Compound  Symmetry  Case  Theory  Bi solution enthalpy [eV]  E$_{sol}$(Bi) at the solubility limit [eV]  Lattice volume change per dissolved bismuth atom [Å^3]
ScHfN$_2$  R$\bar{3}$m  dilute Bi solute  r2SCAN  5.34  5.34  9.6